Calculated properties

With DFT (r2SCAN), we obtain for rhombohedral Pd6BP (R-3) a plasma frequency of 3.28 eV, a rms Fermi velocity of 3.44 ×10⁵ m/s, a resistivity times mean free path of 18.5 ×10⁻¹⁶ Ω m², a lowest plasma frequency of 3.25 eV, a highest plasma frequency of 3.29 eV and a resistivity times mean free path along best axis of 17.7 ×10⁻¹⁶ Ω m². With DFT (r2SCAN), we obtain for monoclinic MgSeO3·2H2O (P2_1/c) an elastic constant (C46) of -6.2 GPa.